First-principles data

r2SCAN+rVV10 predicts that the barium zinc selenide Ba<sub>2</sub>ZnSe<sub>3</sub> (Pnma, no. 62) has a unit cell volume of 709.2 Å³, a number of atoms in the cell of 24 and a volume per atom of 29.55 Å³.
r²SCAN predicts that the hafnium tantalum carbide Hf<sub>3</sub>TaC<sub>4</sub> (R-3m, no. 166) has a unit cell volume (hexagonal axes) of 290.4 Å³ and a number of atoms in the cell of 24.
GGA-PBEsol gives Ga<sub>6</sub>P<sub>2</sub>As<sub>3</sub>Sb (Cm, no. 8) a unit cell volume of 543.9 Å³, a number of formula units Z of 2 and a volume per atom of 22.66 Å³.
r²SCAN predicts that CsSH (I4/m) has a unit cell volume of 630.5 Å³ and a number of formula units Z of 8.
LDA gives Si7Ge (P-43m) a unit cell volume of 160.3 Å³ and a number of formula units Z of 1.
vdW-DF gives Rh<sub>2</sub>TiHfBa<sub>2</sub>P<sub>4</sub> (C222, no. 21) a unit cell volume of 452.7 Å³ and a number of formula units Z of 2.
MACE-MPA-0 (machine-learned potential) gives the calcium titanium niobium oxide Ca<sub>2</sub>TiNbO<sub>6</sub> (P4/mmm, no. 123) a unit cell volume of 125.3 Å³ and a number of atoms in the cell of 10.
r2SCANh gives Sc<sub>4</sub>Nb<sub>4</sub>TeO<sub>48</sub>P<sub>8</sub>S<sub>3</sub> (P1, no. 1) a unit cell volume (Z = 1) of 989.4 Å³.
rVV10 gives SnGeO2 (P4/nmm) a unit cell volume of 134.6 Å³, a number of atoms in the cell of 8 and a volume per atom of 16.83 Å³.
r2SCAN+rVV10 gives CBi (P2, no. 3) a unit cell volume of 1735 Å³ and a number of atoms in the cell of 80.
WC gives Pd6GeSi2 (P-62m) a unit cell volume of 129.1 Å³ and a number of atoms in the cell of 9.
SevenNet-0 (machine-learned potential) predicts that RuZrPbBaO<sub>6</sub> (P4mm, no. 99) has a unit cell volume of 143.2 Å³ and a number of atoms in the cell of 10.
GGA-PBEsol gives GeC<sub>2</sub>P<sub>4</sub> (Pn-3m, no. 224) a unit cell volume (14 atoms) of 900.0 Å³.
r2SCAN+rVV10 gives Sc<sub>2</sub>CuTe<sub>2</sub>F<sub>4</sub> (C2/m, no. 12) a unit cell volume (144 atoms) of 2879 Å³.
SevenNet-l3i5+D3(BJ) (machine-learned potential) gives trigonal Te (remark: doubtful: it relaxed to a cell whose proportions differ from the given one's by over 8%) a unit cell volume of 93.24 Å³ and a number of atoms in the cell of 3.
PET-OMat-S (machine-learned potential) predicts that Sc3YN (Pm-3m) has a unit cell volume (5 atoms) of 100.7 Å³ and a volume per atom of 20.13 Å³.
vdW-DF-cx predicts that the copper cadmium selenide Cu<sub>2</sub>CdSe<sub>4</sub> (I4<sub>1</sub>/a, no. 88) has a unit cell volume (28 atoms) of 587.2 Å³ and a volume per atom of 20.97 Å³.
MACE-MPA-0 (machine-learned potential) predicts that Mo2Ru3Ni (P-6m2) has a unit cell volume (6 atoms) of 84.52 Å³ and a volume per atom of 14.09 Å³.
r²SCAN predicts that the iron platinum oxide Fe<sub>3</sub>PtO (Pm-3m, no. 221) has a unit cell volume of 61.10 Å³ and a number of formula units Z of 1.
GGA-PBEsol gives TaCu<sub>2</sub>LiSeS<sub>3</sub> (Imm2, no. 44) a unit cell volume (Z = 4) of 726.8 Å³.
r2SCAN+rVV10 gives RbK3Na2Bi2 (P3m1) a unit cell volume (8 atoms) of 317.6 Å³.
r2SCAN+rVV10 predicts that the thorium telluride ThTe (P6<sub>3</sub>/mmc, no. 194) has a unit cell volume (4 atoms) of 123.2 Å³.
HSE06 gives Bi<sub>3</sub>La<sub>5</sub>O<sub>8</sub>Se<sub>4</sub> (Amm2, no. 38) a unit cell volume (Z = 2) of 787.2 Å³.
r²SCAN predicts that the aluminum niobium oxide AlNbO<sub>3</sub> (P-1, no. 2) has a unit cell volume (30 atoms) of 324.3 Å³ and a volume per atom of 10.81 Å³.
r2SCAN+U+rVV10 gives B-V<sub>2</sub>O<sub>5</sub> (C2/c, no. 15) a unit cell volume of 281.7 Å³ and a number of formula units Z of 4.
GGA-PBEsol gives Sc<sub>2</sub>CsCAs (P4mm, no. 99) a unit cell volume (5 atoms) of 143.8 Å³.
vdW-DF3-opt2 predicts that pyrochlore Ti<sub>2</sub>Y<sub>2</sub>O<sub>7</sub> (Fd-3m, no. 227) has a unit cell volume of 1028 Å³ and a number of formula units Z of 8.
r²SCAN predicts that Ca<sub>3</sub>Pt<sub>2</sub> intermetallic (R-3, no. 148) has a unit cell volume (hexagonal axes, Z = 9) of 1125 Å³.
LDA gives Mg<sub>2</sub>AgAu intermetallic (P4/mmm, no. 123) a unit cell volume of 67.07 Å³, a number of atoms in the cell of 4 and a volume per atom of 16.77 Å³.
rigid-ion Morse (force field) gives the strontium zirconium oxide SrZrO<sub>3</sub> (R-3, no. 148) a unit cell volume (hexagonal axes) of 463.3 Å³ and a number of formula units Z of 6.
r2SCAN+rVV10 predicts that Sb<sub>2</sub>Te<sub>3</sub> (C2/m, no. 12) has a unit cell volume (20 atoms) of 665.2 Å³ and a volume per atom of 33.26 Å³.
GGA-PBE gives Ga<sub>5</sub>P<sub>4</sub>Sb (Imm2, no. 44) a unit cell volume of 448.6 Å³ and a number of formula units Z of 2.